* Na7VO6 (P213), (110) surface: r2SCAN valence band maximum below the vacuum level 3.3 eV
* YZrAu4Zn2 (#123): r2SCAN (remark: metallic, and in good metals electrons carry most of the heat) ratio of bulk modulus to shear modulus 15.9, longitudinal elastic wave velocity (vl) 3.26 km s⁻¹, S-wave velocity VS 0.78 km s⁻¹, mean acoustic wave velocity 0.90 km s⁻¹, Debye temperature TD 101 K, minimum phonon thermal conductivity 0.38 W m⁻¹ K⁻¹
* Ta2NbV3Mn6 (#65): PET-OMat-S (machine-learned potential) lowest q = 0 optical phonon frequency ν_opt (minus sign if imaginary) 109.5 cm^-1
* BiS2 (#4), electrons: r2SCAN+SOC (remark: The undoped crystal's own electrons and holes change the coefficient by 10 μV/K or more up to 10¹⁹ per cm³ at 900 K, and the second set's often at heavier doping and lower temperature too. Those values hang on the gap, and on giving electrons and holes the same relaxation time. r2SCAN usually makes a gap too narrow. HSE06 gives these bands a gap of 0.96 eV) thermopower S with 1e+18 carriers/cm³ at 600 K -494 uV/K, thermopower S with 1e+19 carriers/cm³ at 600 K -310 uV/K, thermopower S with 1e+20 carriers/cm³ at 600 K -154 uV/K, thermopower S with 1e+21 carriers/cm³ at 600 K -70 uV/K
* ZrTa2Zn (#123): r2SCAN average volume per atom 18 Å³/atom
* MgPd6Cu (#123): r2SCAN small-sphere absorption in water over the 400–700 nm range 18 μm²/μm³, small-sphere absorption in water over the 700–1350 nm range 4.2 μm²/μm³
* VTiCN (#160), at 7.5 GPa: r2SCAN lowest q = 0 optical phonon frequency ν_opt (minus sign if imaginary) 200.1 cm^-1
* SrCu2O3 (#59): PBEsol+DMFT largest local d moment surviving at long times in the paramagnet 0.791 μB, largest instantaneous d-shell magnetic moment 0.919 μB
* Fr2AsBr5 (#107): r2SCAN+rVV10 density of states effective mass for electrons 2.3 m_e, effective density of states for electrons at T = 300 K 9e+19 cm⁻³, spacing of the two lowest CBs 0.50 eV, hole effective mass 2.2 m_e, density-of-states mass md* for holes 5.0 m_e, effective valence band density of states (300 K) 2.8e+20 cm⁻³
* Ta3Sb(PO4)6 (#146): r2SCAN mean on-site interatomic force constant (IFC) for Ta 587 N/m, mean on-site interatomic force constant (IFC) for Sb 188 N/m, mean on-site interatomic force constant (IFC) for P 993 N/m, mean on-site interatomic force constant (IFC) for O 355 N/m
* RuO2(110)/Na2Te(111) junction: r2SCAN+rVV10 d_min (film–substrate) 2.17 Å, dipole-induced potential shift at the interface 1.48 eV
* Ni6B2As (#71): r2SCAN NN B–B separation 1.83 Å, minimum Ni–B interatomic distance 2.01 Å, minimum Ni–As interatomic distance 2.28 Å
* Cd3ZnSeTe3 (#160): HSE06 calculated energy gap 1.3 eV
* MgZn3S4 (#215): r2SCAN hole effective mass (harmonic mean over directions) 0.467 m_e, isotropic shear modulus μ (Hill approximation) 30.52 GPa, E_Hill 80.39 GPa, second-order elastic constant C11 97.67 GPa, second-order elastic constant C12 60.98 GPa
* NaPd2S3 (P-3m1): r2SCAN heat of formation -0.6 eV/atom
* YAgGe2S6 (#15): r2SCAN effective mass of electrons 1.10 m_e
* Hg2Cd4S3Se3 (P3m1), +0.8% biaxial strain in the (0001) plane: PBEsol elastic strain energy 0.804 meV atom⁻¹, average in-plane normal stress (+ tensile, − compressive) 0.712 GPa
* Bi3IrO7 (#2): r2SCAN calculated energy gap 0.0 eV
* HfZrRh2 (Cmcm): r2SCAN small-sphere absorption in water over the 400–700 nm range 14 μm²/μm³, small-sphere absorption in water over the 700–1350 nm range 4.7 μm²/μm³
* KCuCdS2 (P2/c): r2SCAN+rVV10 average volume per atom 24 Å³/atom
* YPd2 (P6/mmm): r2SCAN plasma frequency 4.88 eV, RMS Fermi velocity 6.16 ×10⁵ m/s, figure of merit ρ0λ 13.4 ×10⁻¹⁶ Ω m², ωp,min 4.14 eV, ωp,max 5.21 eV, electrical resistivity times electron mean free path (ρ·λ) for transport along the best axis 10.9 ×10⁻¹⁶ Ω m²
* Sr3Tl5 (#63): r2SCAN hyperbolic bandwidth 0.00 eV, mean imaginary dielectric constant ε₂ due to interband transitions at wavelengths of 800 to 2500 nm 52
* Rb3Pb2Br2Cl5 (#139): r2SCAN+rVV10 shifted to the HSE06 gap n(0) 1.85, clamped-ion dielectric permittivity ε(∞) 3.43, refractive index at 589 nm 1.94, birefringence in the long-wavelength limit 0.017, double refraction for 589 nm light 0.005, Abbe number (νd) 12
* Fe5Co (C2/m): r2SCAN rigidity modulus 88.2 GPa, Young's modulus 228 GPa, ν 0.29, mass per unit volume 8.10 g/cm³, AU 0.95
* Ag6IrCl12 (#148): r2SCAN+rVV10 resistivity–mean free path product along the worst axis 213 ×10⁻¹⁶ Ω m²
* Sr5Ge3 (I4/mcm), holes: r2SCAN+SOC (remark: The undoped crystal's own electrons and holes change the coefficient by 10 μV/K or more up to 10²¹ per cm³ at 300 K, up to 10²¹ at 600 K and up to 10²¹ at 900 K, and the second set's often at heavier doping and lower temperature too. Those values, of which some even have their sign reversed, hang on the overlap, and on giving electrons and holes the same relaxation time. r2SCAN can close a real gap. HSE06 gives these bands no gap) thermopower S with 1e+18 carriers/cm³ at 300 K 17 uV/K, thermopower S with 1e+19 carriers/cm³ at 300 K 17 uV/K, thermopower S with 1e+20 carriers/cm³ at 300 K 19 uV/K, thermopower S with 1e+21 carriers/cm³ at 300 K 13 uV/K
* YAl2Ge2 (#164), (0001) slab, outermost layer Al, subsurface Ge: r2SCAN half the trace of the surface stress tensor (tensile positive) 2.1 N/m
* CaHfSb2 (#166): HSE06 calculated energy gap 0.0 eV
* Ba2MgPd3Sn4 (#115): r2SCAN Ba 5p PDOS per atom integrated over occupied states 6.0, Ba 5p-band center vs. EF (occupied states) -13.39 eV, Pd 4d PDOS per atom integrated over occupied states 9.4, Pd 4d-band center vs. EF (occupied states) -2.98 eV, Sn 5s PDOS per atom integrated over occupied states 1.6, Sn 5s-band center vs. EF (occupied states) -7.20 eV
* La3ZnIn (#63): r2SCAN resistivity–mean free path product along the worst axis 44.7 ×10⁻¹⁶ Ω m², transport spin polarization Pt 11 %
* AuInS2 (#72): r2SCAN+rVV10 energy above the ground-state hull 29 meV atom⁻¹, crystal binding energy relative to isolated atoms 3.63 eV/atom, mass per unit volume 6.56 g/cm³, spin-orbit-corrected formation energy per atom -0.467 eV/atom
* TiV2P (#63): r2SCAN bulk modulus 187 GPa